DFT results

According to r²SCAN+U+rVV10, AlBr₆Fe in Cm, #8 has a net magnetic moment μ of 0.0 Bohr magnetons per atom.
According to DFT (r2SCAN), substitutional P at the SiO₂/Si(001) interface, Si site, abrupt interface model (incorporated dose: 0.84x10^14 at/cm2) (remark: an idealized interface; this method failed its lab check) has a dopant segregation energy (interface minus Si bulk) of -0.30 eV.
At the r²SCAN+rVV10 level, ordered In₀.₈Ga₀.₂As in R3m, #160 shows an E_form of -0.4 eV per atom.
At the DFT (r2SCAN) level, BaPtZn₃ in Imma, #74 shows a ρ of 7.80 g cm⁻³, an E_compound − E_competing phases of 0 meV per atom, an energy of cohesion of 2.94 eV per atom and a DOS(E_F) of 0.59 per eV per atom.
According to rVV10, C₉H₅N in P-1, #2 (at 4 GPa) has a hole effective mass (harmonic mean over directions) of 2.156 m_0.
According to DFT (r2SCAN), CsF₆K₂Tl₃ in C2/m, #12 has a ⟨q_Bader⟩(Cs) of 0.88 e, a ⟨q_Bader⟩(K) of 0.88 e, a ⟨q_Bader⟩(Tl) of 0.81 e and a ⟨q_Bader⟩(F) of -0.84 e.
According to hybrid DFT (HSE06), a (10-10)-oriented 10H-CSi surface in P3m1, #156 (top layer CSi (out of Si3C3), then Si3C3, from the bulk band edges) has an E_vac − E_VBM of 6.2 eV. Experiment gives CSi (phase not stated) a surface ionisation energy of 6.5 eV (approximate value).
According to hybrid DFT (HSE06), Cr6AlGe in Pm-3 (on the lattice of Mo6AlGe) has a frequency of the lowest Γ-point optical mode (negative values denote imaginary frequencies) of 121.8 cm^-1.
At the HSEsol level, layered perovskite La₂O₇Ti₂ in P2₁, #4 (remark: of the electrons alone, at long wavelengths) shows a refr. index of 2.19 and a birefringence of 0.0878.
According to r²SCAN+rVV10 with HSE06 band edges, Sb_S in La₃S₆Sb in Cmc2₁, #36 (8b position, fractional coordinates 0.16, 0.24, 0.78, optimal growth conditions for forming the defect) (remark: further charges may be stable) has an E_form at the VBM (q = 0) of 1.92 eV and an E_form at the VBM (q = -1) of 2.92 eV.
At the AM05 level, CoIrAl2 in P4/mmm (1 + 1 superlattice) shows a net magnetic moment μ of 0.0 Bohr magnetons per atom.
At the PET-MAD-S 1.6 (machine-learned potential) level, HfN₆Nb₂Zr₃ in P-6m2, #187 shows a frequency of the lowest Γ-point optical mode (negative values denote imaginary frequencies) of 75.76 cm^-1.
At the HSE06 + spin-orbit coupling level, InS in R3m, #160 shows a ratio of a-axis electrical conductivity to relaxation time at 900 K without doping of 0.00012 ×10¹⁸ per Ω m s and a σ_cc/τ at zero doping and T = 900 K of 0.00022 ×10¹⁸ per Ω m s.
According to r²SCAN+rVV10, K₃P₁₁ in Pbcn, #60 has a per-axis rms displacement of K atoms from equilibrium at 0 K of 0.070 Å and a per-axis rms displacement of P atoms from equilibrium at 0 K of 0.060 Å.
According to DFT (r2SCAN), MgRhSr in Pnma, #62 has a ⟨q_Bader⟩(Sr) of 1.23 e, a ⟨q_Bader⟩(Mg) of 1.33 e and a ⟨q_Bader⟩(Rh) of -2.55 e.
According to GFN1-xTB (tight binding), Ir₈Ni in I4/mmm, #139 (remark: without LO-TO splitting) has a highest optical phonon frequency at Γ of 155 cm^-1.
According to hybrid DFT (HSE06), the (100) surface of PdGaAl in I4mm (6.7 Å film) (remark: doubtful: it includes the strain energy of another functional's geometry) has a specific surface energy of 1.2 J/m².
According to r²SCAN+rVV10, Mg2(PO4)Cl in Pna21 has a modulus of elasticity in shear of 41 GPa and a modulus of elasticity in tension of 105 GPa.
At the rMS-RPBEl level, a 2D sheet of ordered SnSe₀.₅Te₀.₅ shows a hole effective mass (harmonic mean over directions) of 0.084 m_0.
According to DD-RSH-CAM, N_O in AgAlCd₂O₄ in I-42m, #121 has a (+1/0) charge transition level above the VBM of 0.23 eV, a (+1/0) charge transition level below the CBM of 2.22 eV, a (0/−1) charge transition level above the VBM of 2.28 eV and a (0/−1) charge transition level below the CBM of 0.17 eV.
At the hybrid DFT (HSE06) level, IrO₆Sr₄ in R-3c, #167 shows a calculated VBM–CBM gap of 1.4 eV.
At the r²SCAN+rVV10 level, C₁₂H₉NO₄ in P-1, #2 shows an effective mass of holes in a direction inclined at 3° to [01−1] of 11 m_0 and an effective mass of holes in a direction inclined at 25° to [1−1−1] of 48 m_0.
At the HSE06 + spin-orbit coupling level, holes in the valence band of O₃SiSr in P-1, #2 shows a maximum PF/τ at 300 K of 10 ×10¹⁰ W/(m K² s), a maximum PF/τ at 600 K of 9.8 ×10¹⁰ W/(m K² s) and a maximum PF/τ at 900 K of 8.4 ×10¹⁰ W/(m K² s).
At the DFT (r2SCAN) level, thenardite-type Cd₂O₄Si shows a C11 of 196 GPa, a C12 of 70.1 GPa, a C13 of 136 GPa, a C22 of 167 GPa, a C23 of 83.3 GPa and a C33 of 288 GPa.
According to DFT (r2SCAN), RbCr2RhO8 in C2/m has an electron effective mass m_e* along the a direction of 0.82 m_0, an electron effective mass m_e* along the b direction of 0.95 m_0 and a conduction-band effective mass normal to the (001) plane of 37 m_0.
According to DFT-PBEsol, K₄OPd₂S₅ in Cm, #8 (remark: doubtful) has an ε_∞ (isotropic average) of 9.422 and a n_avg (long-wavelength limit, mean over directions) of 3.070.
According to r²SCAN+U, Co₈LiO₁₆ in P1, #1 has a main component V_zz of the EFG tensor at Li of 0.072 ×10²¹ V/m², a quadrupole asymmetry parameter for lithium of 0.71, a size of the Li NMR quadrupolar coupling C_Q of 0.069 MHz and a highest nuclear quadrupole resonance frequency of lithium of 0.037 MHz.
According to DFT (r2SCAN), SnYZn in P6₃/mmc, #194 (remark: without LO-TO splitting) has a highest optical phonon frequency at Γ of 206 cm^-1.
According to r²SCAN+rVV10, Cs2CeS2Br2 in I4/mmm has a formation energy relative to the convex hull of 90 meV per atom, an energy of cohesion of 4.12 eV per atom and a ρ of 4.09 g cm⁻³.
At the MACE-MPA-0 (machine-learned potential) level, Al₆O₁₂W in R-3, #148 shows an elastic modulus C44 of 135.0 GPa, a VRH Poisson's ratio of 0.286, a polycrystalline longitudinal sound velocity of 8.360 km s⁻¹, a S-wave velocity of the polycrystalline material of 4.576 km s⁻¹ and a Debye temperature derived from elastic moduli of 721.4 K.
According to r²SCAN + spin-orbit coupling, Co₄Fe₃Pt in P4/mmm, #123 has a magnetization due to electron spin of 2.02 T.
At the hybrid DFT (HSE06) level, Ag₂Br₄Pb in C2/m, #12 (under biaxial strain of +1.5% in the (010) plane, other dimensions fixed) shows a frequency of the lowest Γ-point optical mode (negative values denote imaginary frequencies) of 20.92 cm^-1.